{"compound": "VReSb4", "space_group": "Cm", "method": "TM", "cell volume V (12 atoms) [Å³]": 241.6}
{"compound": "CdZnGa₄O₈", "space_group": "F4̄3m", "method": "DFT-LDA", "unit cell volume [Å³]": 594.2, "number of formula units Z": 4, "volume per atom [Å³]": 10.61}
{"compound": "W₂NbC₃", "space_group": "P6̄m2", "method": "GGA-PBEsol", "unit cell volume [Å³]": 63.60, "number of atoms in the cell": 6, "volume per atom [Å³]": 10.60}
{"compound": "RbZnGaSb₂O₈", "space_group": "P4₂/m", "method": "r²SCAN", "unit-cell volume (Z = 4) [Å³]": 653.6, "volume per atom [Å³]": 12.57}
{"compound": "LaRuC₂", "space_group": "Cmcm", "method": "r²SCAN", "unit cell volume (Z = 4) [Å³]": 229.4}
{"compound": "BaPb₂Cl₆", "space_group": "P6̄2c", "method": "r²SCAN+rVV10", "cell volume [Å³]": 470.7, "number of atoms in the cell": 18}
{"compound": "aluminium nitride (AlN)", "space_group": "F4̄3m", "method": "PBE+D3(BJ)+SOC", "cell volume V [Å³]": 83.99, "number of atoms in the cell": 8, "volume per atom [Å³]": 10.50}
{"compound": "TiPt₂Al", "space_group": "Fm3̄m", "method": "HSE", "volume of the conventional unit cell (16 atoms) [Å³]": 242.2}